Simulation summary

At the r²SCAN+U level, monoclinic Fe5 K17 O16 [Cm] shows a unit-cell volume (76 atoms) of 1401 Å³ and a volume per atom of 18.44 Å³. According to r²SCAN+D4, cubic cerium monosulfide (CeS) [Fm-3m] has a volume of the conventional unit cell (8 atoms) of 194.0 Å³. According to rev-vdW-DF2, Ga2PN [P4/mmm] has a volume of the conventional unit cell of 54.40 Å³ and a number of formula units Z of 1. According to PBEsol, monoclinic O6 Pt1 Y2 Zn1 [C2/m] has a conventional cell volume of 234.7 Å³, a number of formula units Z of 2 and a volume per atom of 11.73 Å³. According to PET-MAD-S 1.6 (machine-learned potential), tetragonal copper(I) tetraiodomercurate(II) has a cell volume of 463.8 Å³, a number of atoms in the cell of 14 and a volume per atom of 33.13 Å³. According to PET-OMAD-S (machine-learned potential), orthorhombic N2 Ti1 Zr1 [Pmmn] has a unit cell volume of 84.70 Å³ and a number of atoms in the cell of 8. At the r²SCAN+D3(BJ)-ATM level, rhombohedral Cd1 Ga4 P4 Se1 [R3m] shows a conventional cell volume (hexagonal axes) of 642.3 Å³ and a number of atoms in the cell of 30. At the r²SCAN+rVV10 level, monoclinic Bi2 Cr3 O12 [C2/c] shows a unit cell volume (Z = 4) of 896.9 Å³ and a volume per atom of 13.19 Å³. According to GFN1-xTB (tight binding), orthorhombic As4 B1 In4 P1 [Imm2] has a unit cell volume of 483.6 Å³, a number of formula units Z of 2 and a volume per atom of 24.18 Å³. According to PET-MAD-S 1.6 (machine-learned potential), monoclinic Ca4 Nb1 S8 Sb1 [C2/m] has a volume of the conventional unit cell of 685.1 Å³ and a number of atoms in the cell of 28. According to r²SCAN+rVV10, Sc2SnO5 [Cmcm] has a unit cell volume of 424.6 Å³ and a number of atoms in the cell of 32. According to r²SCAN+rVV10, hexagonal Fe3 Te3 Tl1 [P63/m] has a unit cell volume of 315.7 Å³, a number of atoms in the cell of 14 and a volume per atom of 22.55 Å³. At the r²SCAN+SOC level, monoclinic Si1 Sn1 Ti4 [C2/m] shows a volume of the conventional unit cell of 201.5 Å³ and a number of formula units Z of 2. According to LDA, Hf2TiS3Se3 [R3] has a volume of the conventional unit cell (hexagonal axes, Z = 3) of 563.2 Å³. At the BEEF-vdW level, rhombohedral Cd2 Hg2 S1 Se3 [R3m] shows a conventional cell volume (hexagonal axes, 24 atoms) of 725.1 Å³. At the r²SCAN level, rhombohedral Bi3 Mg6 Sb1 [R-3] shows a cell volume (hexagonal axes) of 1867 Å³, a number of atoms in the cell of 60 and a volume per atom of 31.11 Å³. According to WC, cubic Al1 Ca3 [Pm-3m] has a volume of the unit cell of 123.3 Å³ and a number of formula units Z of 1. According to r²SCAN, trigonal Co4 In3 Y2 [P-3m1] has a volume of the conventional unit cell (Z = 1) of 162.8 Å³. According to r²SCAN+rVV10, K4HgAs2 [R-3m] has a volume of the conventional unit cell (hexagonal axes, 21 atoms) of 780.8 Å³ and a volume per atom of 37.18 Å³. According to r²SCAN, wolframite indium niobate has a volume of the unit cell (12 atoms) of 145.1 Å³. At the PET-MAD-S 1.6 (machine-learned potential) level, orthorhombic Ge1 Si1 Ta1 [Fdd2] shows a unit cell volume of 361.7 Å³ and a number of atoms in the cell of 24. According to HSE06, tetragonal Fe2 Ti3 Zn1 [P4/mmm] has a conventional cell volume of 80.78 Å³ and a number of atoms in the cell of 6. According to r²SCAN, tetragonal Ba1 Co4 La2 O10 Sr1 [I4/mmm] (remark: doubtful: the cells may be in different spin or electronic states, so their differences needn't come from the stated change) has a volume of the conventional unit cell of 471.0 Å³ and a number of atoms in the cell of 36. According to MACE-MPA-0 (machine-learned potential), tetragonal Ba3 O9 Ti2 Zr1 [P4/mmm] has a volume of the conventional unit cell of 208.8 Å³ and a number of formula units Z of 1.